Calculated properties

r²SCAN predicts that intermetallic LaAg4In8 [I4/mmm, No. 139] has an imaginary part of the interband dielectric function at 3 eV of 12 and an imaginary part of the interband dielectric function at 5 eV of 2.6.
MACE-MPA-0 (machine-learned potential) predicts that Ti4Mn2Ir4NiPtAl4 [I-42m] (remark: without LO-TO splitting) has a highest Γ-point phonon frequency of 333 1/cm.